1. CoPt3Ni2Si3 in Imm2, +1.5% uniaxial strain along [001], other dimensions held: r2SCAN+SOC mean density of states in a window of roughly ±0.2 eV centred on E_F 0.651 states/eV per atom
2. TmMg in Pm-3m: r2SCAN-L mean density of states in a window of roughly ±0.2 eV centred on E_F 4.142 states/eV per atom, average v_F 0.992 10⁵ m/s, spin polarization near the Fermi level -78.57 %, largest local spin magnetic moment μ_spin 1.407 μB
3. Ta2Si3C5 in P3m1: LDA mean density of states in a window of roughly ±0.2 eV centred on E_F 0.312 states/eV per atom
4. Ti3NbAl4 in C2/m: HISS mean density of states in a window of roughly ±0.2 eV centred on E_F 0.461 states/eV per atom
5. Hf3Se2 in I4/mmm, lattice parameters set to Hf3Te2 values: rVV10 mean density of states in a window of roughly ±0.2 eV centred on E_F 0.384 states/eV per atom
6. Al4CuTi in Cmmm: r²SCAN mean density of states in a window of roughly ±0.2 eV centred on E_F 0.455 states/eV per atom
7. PdYBa2O6 in Fm-3m: rev-vdW-DF2 mean density of states in a window of roughly ±0.2 eV centred on E_F 0.883 states/eV per atom
8. ZrTi2Se2Te4 in P3m1: GGA-PBEsol mean density of states in a window of roughly ±0.2 eV centred on E_F 0.660 states/eV per atom
9. TiCu2Al in Fm-3m: AM05 mean density of states in a window of roughly ±0.2 eV centred on E_F 0.421 states/eV per atom, average v_F 4.994 10⁵ m/s, isotropic shear modulus μ (Hill approximation) 66.17 GPa, aggregate Young's modulus Y (VRH) 172.6 GPa, C11 185.9 GPa, C12 127.4 GPa
10. Rh5Ta3 in Amm2: HSE12 (remark: doubtful: the average over energy may be far from the value at the Fermi level itself, and can even change the other way) mean density of states in a window of roughly ±0.2 eV centred on E_F 0.467 states/eV per atom
11. AlCuRu in Fmmm: HSE06 mean density of states in a window of roughly ±0.2 eV centred on E_F 0.293 states/eV per atom
12. TaAu6Sb in P4/mmm: WC mean density of states in a window of roughly ±0.2 eV centred on E_F 0.723 states/eV per atom